Formula & Space group & System & Theory & Result \\
\hline
SiSeS & C2/m & (20-1) surface, ending in S over Se & r2SCAN+rVV10 & surface energy σ 0.11 J/m^2 \\
RuRhBa2O6 & C2/m, No. 12 & - & r²SCAN & magnon bandwidth 44 meV \\
PuNiTlF6 & P-31c, No. 163 & - & r2SCAN+U shifted to the HSE06 gap & zero-frequency electronic refractive index 1.55; electronic contribution to the dielectric constant 2.39; 589 nm refractive index 1.56; zero-frequency electronic birefringence Δn(0) 0.028; refractive-index anisotropy at 589 nm 0.029; Abbe number 57 \\
CuRh2Sr2 & Immm, No. 71 & - & r²SCAN & 11 component of the elastic stiffness tensor in Voigt notation 118 GPa; 12 component of the elastic stiffness tensor in Voigt notation 72.0 GPa; 13 component of the elastic stiffness tensor in Voigt notation 29.0 GPa; 22 component of the elastic stiffness tensor in Voigt notation 145 GPa; 23 component of the elastic stiffness tensor in Voigt notation 45.9 GPa; 33 component of the elastic stiffness tensor in Voigt notation 101 GPa \\
RuAgK2Br6 & R-3m, No. 166 & - & r2SCAN+rVV10 & magnetic moment per atom 0.00 Bohr magnetons per atom \\
CuNbSi(1 1 2) & Pnma, No. 62 & - & r²SCAN & surface energy σ 2.11 J/m^2 \\
PaRbOCl4 & C2/m, No. 12 & - & r2SCAN+rVV10 & conduction-band effective mass along b 14 m0 \\
Zn6Cd2S5Se3 & P3m1, No. 156 & - & PET-OMat-S (machine-learned potential) & K_0 59 GPa \\
TlCsSeO4 & I-4, No. 82 & - & r2SCAN+rVV10 & mean Cs Bader volume 39.3 Å³; mean Tl Bader volume 34.8 Å³; mean Se Bader volume 8.9 Å³; mean O Bader volume 19.4 Å³ \\
C14H14Mn2NO8P & P-1, No. 2 & - & r2SCAN+rVV10 & hull distance 367 meV atom⁻¹; cohesive energy 4.90 eV atom⁻¹; mass per unit volume 1.76 g cm⁻³ \\
Zn9Ir2Ca & I41/amd, No. 141 & - & r²SCAN & mean atoms-in-molecules (AIM) charge on Ca 1.43 e; mean atoms-in-molecules (AIM) charge on Ir -1.25 e; mean atoms-in-molecules (AIM) charge on Zn 0.12 e \\
ScSi(111) deposited on Ni3Sn4(100) & - & - & r2SCAN+rVV10 & minimum atom–atom distance between film and substrate 2.20 Å \\